First-principles data

| Crystal | Symmetry | Theory | Average distance from Si to its 4 nearest neighbors [Å] |
|---|---|---|---|
| Sr<sub>2</sub>Ru<sub>4</sub>Si<sub>3</sub>Ge | Amm2, #38 | DFT-r2SCAN | 2.355 |